- Be₄Te₃O [P4̄3m, No. 215]: AM05 unit-cell volume 139.1 Å³, number of atoms in the cell 8
- WSnSe₄ [P2/m, No. 10]: rev-vdW-DF2 volume of the conventional unit cell (Z = 1) 143.9 Å³
- HgPdF₆ [R3̄, No. 148]: DFT (PBEsol) unit-cell volume (hexagonal axes, Z = 3) 337.5 Å³
- CuAg₂AsSe₄ [C2, No. 5]: PET-MAD-S 1.6 (machine-learned potential) unit cell volume 390.5 Å³, number of atoms in the cell 16
- TaYB₄ [P6/mmm, No. 191]: DFT (r2SCAN) unit cell volume 61.98 Å³, number of atoms in the cell 6
- TaCu5 [R-3c]: MACE-MPA-0 (machine-learned potential) unit cell volume (hexagonal axes) 471.1 Å³, number of formula units Z 6
- NdAlO3 [R-3c]: r²SCAN+rVV10 cell volume (hexagonal axes) 315.6 Å³, number of formula units Z 6
- AgH₂I₃ [P1̄, No. 2]: r²SCAN+rVV10 conventional cell volume 344.3 Å³, number of formula units Z 2
- V2MoNi [P4/mmm]: DFT (PBEsol) unit cell volume 51.52 Å³, number of formula units Z 1
- Hf4CB [I41md]: DFT (r2SCAN) unit-cell volume (24 atoms) 411.6 Å³, volume per atom 17.15 Å³
- Al₅NbSc₆ [Immm, No. 71]: DFT (r2SCAN) volume of the unit cell 470.6 Å³, number of formula units Z 2
- GaInSc₂N₄ [Pmmm, No. 47]: DFT (PBE) unit-cell volume 92.40 Å³, number of atoms in the cell 8
- C₄MnNS₅ [C2/c, No. 15]: rVV10 volume of the conventional unit cell (44 atoms) 970.3 Å³
- Ni4AuAgSn4 [Pm]: DFT-LDA volume of the unit cell (10 atoms) 161.0 Å³
- Pb2GeTe3 [P3m1]: SevenNet-0 (machine-learned potential) (remark: doubtful) unit-cell volume (12 atoms) 389.7 Å³, volume per atom 32.48 Å³
- SrFe2OSe2 [Pmmn]: DFT (r2SCAN) conventional cell volume (12 atoms) 248.8 Å³
- Pd₅Si₂ [C2/c, No. 15]: DFT (PBEsol) cell volume V 402.0 Å³, number of atoms in the cell 28
- Al₂CaSb₂O₇ [R32, No. 155]: HSEsol volume of the unit cell (hexagonal axes, Z = 3) 533.5 Å³, volume per atom 14.82 Å³
- Ga₄Sb₃As [P3m1, No. 156]: DFT-LDA cell volume V 211.1 Å³, number of formula units Z 1, volume per atom 26.38 Å³
- Rh₂Cr₂C [R3̄m, No. 166]: DFT (r2SCAN) unit cell volume (hexagonal axes, 15 atoms) 169.9 Å³
- Zn₅MgO₆ [Cm, No. 8]: rigid-ion Morse (force field) conventional cell volume (24 atoms) 280.8 Å³
- La₃SrSbSe₄ [C2/m, No. 12]: DFT (r2SCAN) unit-cell volume 1151 Å³, number of formula units Z 4, volume per atom 31.96 Å³
- C13H22O4 [P-1]: r²SCAN+rVV10 unit cell volume 618.5 Å³, number of atoms in the cell 78
- BiTe [P-3m1]: r²SCAN+rVV10 cell volume V (Z = 6) 419.2 Å³
- CuLiGe [P6̄m2, No. 187]: DFT (r2SCAN) unit cell volume (3 atoms) 42.60 Å³
- NiRhYB₂C [I4̄m2, No. 119]: MACE-MPA-0 (machine-learned potential) unit cell volume 140.2 Å³, number of formula units Z 2
- CuCoW₂Nb₄ [R3̄m, No. 166]: MACE-MPA-0 (machine-learned potential) unit-cell volume (hexagonal axes, 24 atoms) 384.9 Å³
- SnAuZr₆ [Pm3̄, No. 200]: DFT (PBEsol) unit cell volume (8 atoms) 166.3 Å³
- Cd(OH)F·2H2O [Cm]: r²SCAN+D4 unit cell volume (20 atoms) 186.0 Å³
- GaInO₃ II: PBE+D3 cell volume (10 atoms) 117.7 Å³
- AlCdNi₆C₂ [P4/mmm, No. 123]: DFT (PBE) unit cell volume (10 atoms) 111.1 Å³, volume per atom 11.11 Å³
- NbHfLaO₅ [R3̄m, No. 166]: DFT (r2SCAN) cell volume V (hexagonal axes) 677.3 Å³, number of atoms in the cell 48